Calculated properties

r²SCAN gives the (10-17) face of ilmenite-type LN in R-3, no. 148 (O-terminated, with a half-occupied layer of Li, O and Nb2O2 beneath, from the bulk band edges) a surface ionization energy of 7.7 eV.
r²SCAN gives the (102) face of CaHfPt2 in P4/mmm, no. 123 (Pt-terminated, with CaHf beneath) a work function of 3.6 eV.
r²SCAN+rVV10 gives MgNa2Te4Th in P2/m, no. 10 an electron mass (along b) of 0.46 m_e, an electron mass (along [101]) of 0.52 m_e and an electron mass (at 2° from [10−1]) of 12 m_e.
r²SCAN + spin-orbit coupling gives electrons in OsPS in P21/c (remark: The undoped crystal's own electrons and holes change the coefficient by 10 μV/K or more up to 10¹⁹ per cm³ at 900 K, and the second set's often at heavier doping and lower temperature too. Those values hang on the gap, and on giving electrons and holes the same relaxation time. r2SCAN usually makes a gap too narrow. HSE06 gives these bands a gap of 1.56 eV) a Seebeck coefficient at 300 K (doping 1e+18 per cm³) of -540 μV/K, a Seebeck coefficient at 300 K (doping 1e+19 per cm³) of -344 μV/K, a Seebeck coefficient at 300 K (doping 1e+20 per cm³) of -169 μV/K and a Seebeck coefficient at 300 K (doping 1e+21 per cm³) of -71 μV/K.
Experiment gives In2Se (phase not stated) a density of 6.17 g/cm³. GGA-PBEsol gives In2Se in C2/m a density of 6.454 g/cm³, a mean distance to the nearest neighbour of 2.832 Å, a lattice constant a of 12.81 Å, a lattice constant b of 4.139 Å, a lattice constant c of 6.337 Å and a β of the conventional cell of 109.0 °.
r²SCAN+U predicts that BrF2Pu in Cmcm, no. 63 has an energy above hull of 24 meV/atom and a density of 7.88 g/cm³.
GGA-PBEsol predicts that Al20Si4P15 in Pmma has a shear modulus of 34 GPa and a Young's modulus of 90 GPa.
r²SCAN with HSE06 band edges predicts that the V_O defect in Ba3N2OZn in P4/mmm, no. 123 (in the growth that favours it most) (remark: further charges may be stable) has a formation energy with Fermi level at valence band top (charge +1) of -0.35 eV and a formation energy with Fermi level at valence band top (charge 0) of 0.94 eV.